First-principles data

| Crystal | Symmetry | Functional | Top of the phonon spectrum by r2SCAN [cm⁻¹] | Lowest phonon among the waves that double the cell (negative if imaginary) by r2SCAN [cm⁻¹] | Ratio of the lowest phonon gap's upper edge to its lower (1 if there is no gap) by r2SCAN | Harmonic heat capacity per volume at 298 K by r2SCAN [MJ/(m³·K)] |
|---|---|---|---|---|---|---|
| LiNi4Zn8 | I4/mmm, No. 139 | r²SCAN, harmonic | 324 | 53 | 1 | 2.895 |